Simulation summary

[r2SCAN+D3(BJ)] C₁₀H₂₀MgO₁₂ [#2], pressurized to 0.5 GPa (remark: doubtful): directionally averaged hole effective mass (harmonic mean) = 4.127 mₑ